{"formula": "Ni3Sb with 3 of 6 Sb atoms replaced by Zn", "xc": "r2SCAN", "(V_compound − V_elements)/V_elements [%]": -13.92, "enthalpy of formation from the elements [eV/atom]": -0.0967, "ΔE vs. competing phases [eV/atom]": 0.0305}
{"formula": "PtAl with 5 of 12 Al atoms replaced by Ga", "xc": "r2SCAN", "(V_compound − V_elements)/V_elements [%]": -10.0, "enthalpy of formation from the elements [eV/atom]": -0.929, "ΔE vs. competing phases [eV/atom]": 0.000065}